First-principles data

## triclinic Al1 P1 S2 Se1 Te1 (P1)
PBEsol results
conventional cell volume: 152.8 Å³
number of atoms in the cell: 6

## AgBiTe2 (P63mc)
r²SCAN+rVV10 results
conventional cell volume: 259.3 Å³
number of formula units Z: 2

## triclinic Au3 F4 Ir1 O1 (P-1)
r²SCAN+rVV10 results
conventional cell volume: 757.1 Å³
number of formula units Z: 6

## tetragonal Ag1 Au1 Sc1 (I4mm)
PBEsol results
conventional cell volume (Z = 2): 107.3 Å³

## cubic antiperovskite Ba3SnO
PBEsol results
conventional cell volume (Z = 1): 156.5 Å³

## monoclinic Cu2 Se5 Sr2 Ti1 (C2/m)
PBEsol results
conventional cell volume (20 atoms): 437.5 Å³

## hexagonal Nb2 Re1 S8 Ta1 (P-6m2)
rev-vdW-DF2 results
conventional cell volume (Z = 1): 226.9 Å³

## monoclinic B6 Mg2 Mn1 (C2/m)
PBE results
conventional cell volume: 161.3 Å³
number of formula units Z: 2

## Pd2Si (Pnnm)
PET-OMat-S (machine-learned potential) results
remark: doubtful: it relaxed to a cell whose proportions differ from the given one's by over 8%
conventional cell volume (6 atoms): 91.79 Å³
volume per atom: 15.30 Å³

## Sc4Al3 (P6/mmm)
r2SCAN results
conventional cell volume: 141.5 Å³
number of atoms in the cell: 7
volume per atom: 20.22 Å³

## monoclinic Au5 Pt17 Sr3 (C2/m)
r2SCAN results
conventional cell volume: 931.0 Å³
number of formula units Z: 2

## tetragonal Mo2 Pt2 Ta3 Ti1 (I4mm)
HSE06 results
conventional cell volume: 261.4 Å³
number of formula units Z: 2

## hexagonal Ni2 S1 Se1 (P-6m2)
SevenNet-0 (machine-learned potential) results
conventional cell volume: 56.28 Å³
number of formula units Z: 1

## ScRh3 (Pm-3m)
HSE06 results
conventional cell volume: 58.56 Å³
number of atoms in the cell: 4
volume per atom: 14.64 Å³

## cubic titanium carbide
BLYP results
conventional cell volume: 84.76 Å³
number of atoms in the cell: 8

## monoclinic Pd1 Pt1 Ti2 (C2/m)
PBEsol results
conventional cell volume: 241.2 Å³
number of formula units Z: 4
volume per atom: 15.08 Å³

## orthorhombic Hf1 N1 Zn1 (Pmma)
r2SCAN results
conventional cell volume: 971.1 Å³
number of formula units Z: 26
volume per atom: 12.45 Å³

## hexagonal Ir1 La1 (P63/mmc)
MACE-MPA-0 (machine-learned potential) results
conventional cell volume: 102.7 Å³
number of atoms in the cell: 4
volume per atom: 25.69 Å³

## orthorhombic As6 Hg1 Si3 Zn2 (I212121)
r2SCAN results
conventional cell volume (Z = 4): 1071 Å³

## monoclinic Bi1 Ca2 F1 (P21/c)
r²SCAN+rVV10 results
conventional cell volume (Z = 4): 415.0 Å³

## monoclinic Hg3 S2 Te3 Zn2 (Cm)
r2SCAN results
conventional cell volume: 569.0 Å³
number of atoms in the cell: 20

## monoclinic Cu3 Mg2 Pd4 (C2/m)
r2SCAN results
conventional cell volume: 253.6 Å³
number of formula units Z: 2
volume per atom: 14.09 Å³

## monoclinic C2 Cr2 Mo1 W1 (Pm)
HSE06 results
conventional cell volume (6 atoms): 65.35 Å³
volume per atom: 10.89 Å³

## rhombohedral Al2 C3 V5 (R-3m)
r2SCAN results
conventional cell volume (hexagonal axes): 337.7 Å³
number of atoms in the cell: 30